Calculated properties

We ran DFT-HSE06 on Cu$_{2}$CdGeS$_{3}$Te [Cm] and found that its unit-cell volume is 353.4 Å³ and its number of formula units Z is 2.

We ran optB86b-vdW on LiCu$_{2}$SbS$_{4}$ [I-4] and found that its unit cell volume (16 atoms) is 321.1 Å³ and its volume per atom is 20.07 Å³.

We ran rVV10 on Hf$_{3}$TaS$_{2}$Te$_{6}$ [P2/m] and found that its cell volume V (12 atoms) is 343.1 Å³.

When MgZr [P4/nmm] is calculated with DFT-r2SCAN, the cell volume (8 atoms) is 182.1 Å³.

When Cd$_{3}$SeTe$_{2}$ [P3m1] is calculated with vdW-DF-cx, the conventional cell volume (6 atoms) is 196.7 Å³.

When Ir$_{3}$Rh$_{3}$Pt$_{2}$Al$_{8}$ [C2/m] is calculated with DFT-PBEsol, the volume of the unit cell (32 atoms) is 433.5 Å³ and the volume per atom is 13.55 Å³.

When NaBiSn$_{2}$Te$_{4}$ [P4/mmm] is calculated with r2SCAN+rVV10, the conventional cell volume (Z = 1) is 250.1 Å³.

When Si$_{40}$C$_{39}$ [I-4] is calculated with DFT-HSE06, the unit cell volume (Z = 2) is 1640 Å³.